First-principles data

According to DFT (PBEsol), Ag2Sc2TeSe3 in Fmm2 has a unit cell volume of 893.8 Å³ and a number of formula units Z of 4.